compound & symmetry & theory & result \\
\hline
tetragonal ScAu$_{2}$Sn & P4/mmm & SCAN & cell volume 76.41 Å³; number of atoms in the cell 4; volume per atom 19.10 Å³ \\
NbWRu2Ni2 intermetallic & Imm2, no. 44 & PBEsol & cell volume (12 atoms) 162.3 Å³; volume per atom 13.53 Å³ \\
V2WCr2 & Cmcm & r²SCAN & cell volume 262.8 Å³; number of formula units Z 4; volume per atom 13.14 Å³ \\
inverse perovskite Ba$_{3}$PbO & - & PBE & cell volume 171.2 Å³; number of formula units Z 1 \\
Ti3GeN & Cmcm & r²SCAN & cell volume 267.2 Å³; number of atoms in the cell 20 \\
tetragonal Ce$_{2}$MgFe$_{2}$ & P4/mbm & r²SCAN & cell volume 221.5 Å³; number of formula units Z 2 \\
cubic Y$_{4}$C$_{3}$ & I-43d & r²SCAN & cell volume (28 atoms) 488.9 Å³ \\
wurtzite ZnO & P63mc & LDA & cell volume 46.06 Å³; number of atoms in the cell 4; volume per atom 11.52 Å³ \\